With PBEsol, we obtain for rhombohedral Ca$_2$BiIO$_6$ (space group R3, rhombohedral) a lowest zone-centre optic mode frequency (negative when imaginary) of 108.5 cm⁻¹, a mean electronic dielectric constant ε$_∞$ of 5.809 and an orientationally averaged refractive index in the long-wavelength limit of 2.410.